DFT results

[r²SCAN+D4] CN2S2Cl2 (space group Pbca): unit-cell volume (56 atoms) = 1087 Å³, volume per atom = 19.41 Å³
[PBEsol] rock-salt cadmium oxide: unit-cell volume = 103.2 Å³, number of formula units Z = 4
[r²SCAN] tetragonal BaNb2O6 (barium metaniobate) (space group P4/m): unit-cell volume (Z = 5) = 630.5 Å³, volume per atom = 14.01 Å³
[PBEsol] orthorhombic Ba2Ag3Ga (space group Pmm2): unit-cell volume = 167.1 Å³, number of formula units Z = 1
[HSE06+D3] tetragonal PbF3 (space group P4_2/m): unit-cell volume (16 atoms) = 248.6 Å³
[PBE] orthorhombic HgGeSe2 (space group Pmn2_1) (remark: doubtful: it relaxed to a cell whose proportions differ from the given one's by over 8%): unit-cell volume = 213.4 Å³, number of atoms in the cell = 8
[PET-OMat-S+D3(BJ) (machine-learned potential)] tetragonal InAlP2 (space group P-4m2): unit-cell volume = 90.78 Å³, number of formula units Z = 1, volume per atom = 22.70 Å³
[HSE06] tetragonal CaNb2Ir2 (space group I4/mmm): unit-cell volume = 203.8 Å³, number of atoms in the cell = 10, volume per atom = 20.38 Å³